## TiO2(101) [P4_2/mnm] with a PbSb2O6(11-20) [P-31m] overlayer
r²SCAN+rVV10 with HSE06 band edges results
Ev(PbSb2O6) - Ev(TiO2): -0.15 eV
Ec(PbSb2O6) - Ec(TiO2): -0.31 eV

## P3121 BaZnO2(01-12) on Fm-3m PbS(100)
r²SCAN+rVV10 with HSE06 band edges results
Ev(BaZnO2) - Ev(PbS): -1.75 eV

## InGaAs2(001) [P-4m2] [zincblende (100)] with a Cu2CdGeSe4(001) [I-42m] overlayer
r²SCAN+rVV10 with HSE06 band edges results
Ev(Cu2CdGeSe4) - Ev(InGaAs2): -0.985 eV
Ec(Cu2CdGeSe4) - Ec(InGaAs2): -0.716 eV

## AlInP2(112) [P-4m2] [zincblende (110)] with a CdSnP2(110) [I-42d] overlayer, coincidence cell 3
r²SCAN+rVV10 with dielectric-dependent hybrid r²SCAN band edges results
remark: not checked against measurements
Ev(CdSnP2) - Ev(AlInP2): 0.36 eV
Ec(CdSnP2) - Ec(AlInP2): -0.72 eV

## P-3m1 CaCd2Sb2(0001) on P63/mmc InSe(0001)
r²SCAN+rVV10 with HSE06 band edges results
Ev(CaCd2Sb2) - Ev(InSe): 1.61 eV
Ec(CaCd2Sb2) - Ec(InSe): 1.07 eV

## CaMg2N2(0001) [P-3m1] with a Sr3P4(010) [Fdd2] overlayer
r²SCAN+rVV10 with HSE06 band edges results
Ev(Sr3P4) - Ev(CaMg2N2): -0.150 eV
Ec(Sr3P4) - Ec(CaMg2N2): -1.96 eV

## RbLaS2(10-14) [R-3m] with an AlSb(110) [F-43m] overlayer
r²SCAN+rVV10 with HSE06 band edges results
Ev(AlSb) - Ev(RbLaS2): 2.23 eV
Ec(AlSb) - Ec(RbLaS2): 0.354 eV

## P-3m1 CaMg2Bi2(0001) on Fm-3m K2Se(111)
r²SCAN+rVV10 with HSE06 band edges results
Ev(CaMg2Bi2) - Ev(K2Se): 2.25 eV